Crystal & Symmetry & Theory & Result \\
\hline
Ru5Ta4Ge & P4/mmm & r²SCAN & cell volume 152.9 Å³; number of formula units Z 1 \\
ZrZnO3 & R3c & rigid-ion Morse (force field) & cell volume (hexagonal axes, Z = 6) 346.2 Å³ \\
Al5Ti2 & C2/m & HSE & cell volume 222.7 Å³; number of atoms in the cell 14 \\
K2RbP & Fm-3m & HSE & cell volume (Z = 4) 518.1 Å³ \\
TlAuCl4 & C2/m & PBE+D3(BJ) & cell volume (12 atoms) 319.4 Å³; volume per atom 26.61 Å³ \\
CdRbCO3F & P-6m2 & GGA-PBEsol & cell volume 101.9 Å³; number of atoms in the cell 7; volume per atom 14.56 Å³ \\
ScPtCoIn & F-43m & HSE & cell volume 270.0 Å³; number of formula units Z 4 \\
TeSbBr & P3m1 & HSE06+D3(BJ) & cell volume 92.94 Å³; number of formula units Z 1 \\